Task: estimate the r2SCAN result for rhombohedral Ag1 Pt3 in R-3m, rhombohedral.
Answer: rigidity modulus 63 GPa and Young's modulus E 173 GPa

Task: estimate the r2SCAN result for cubic Ti1 Zn2 in Fd-3m, cubic.
Answer: rigidity modulus 79.0 GPa, Young's modulus E 194 GPa, Poisson's ratio 0.23, calculated density 6.69 g/cm³, inverse volume compressibility 119 GPa and universal anisotropy 0.01

Q: What does r2SCAN give for rhombohedral Al1 Cr3 Se8 Zn2 in R-3m, rhombohedral?
A: The rigidity modulus is 38.8 GPa, the Young's modulus E is 99.7 GPa, the Poisson's ratio is 0.29, the calculated density is 5.35 g/cm³, the inverse volume compressibility is 77.4 GPa and the universal anisotropy is 0.37.

Q: What does r2SCAN give for CaRuCu in Imma?
A: The rigidity modulus is 46.7 GPa, the Young's modulus E is 123 GPa, the Poisson's ratio is 0.31, the calculated density is 6.62 g/cm³, the inverse volume compressibility is 107 GPa and the universal anisotropy is 0.73.

Task: estimate the r²SCAN+rVV10 result for rhombohedral Hg1 Se2 Zn1 in R3m, rhombohedral.
Answer: rigidity modulus 18.7 GPa, Young's modulus E 50.6 GPa, Poisson's ratio 0.36, calculated density 6.89 g/cm³, inverse volume compressibility 58.4 GPa and universal anisotropy 1.1

Task: estimate the r²SCAN+U result for cubic Ba2 Fe1 O6 Sb1 in Fm-3m, cubic.
Answer: rigidity modulus 93.2 GPa, Young's modulus E 233 GPa, Poisson's ratio 0.25, calculated density 6.82 g/cm³, inverse volume compressibility 157 GPa and universal anisotropy 0.32

Task: estimate the r2SCAN result for cubic Cd1 Ge1 Li2 in Fm-3m, cubic.
Answer: rigidity modulus 17.0 GPa, Young's modulus E 45.2 GPa, Poisson's ratio 0.33, calculated density 5.08 g/cm³, inverse volume compressibility 45.1 GPa and universal anisotropy 21

Q: What does r2SCAN give for tetragonal Na4 Ru1 Si1 in P4/nmm, tetragonal?
A: The rigidity modulus is 11 GPa and the Young's modulus E is 28 GPa.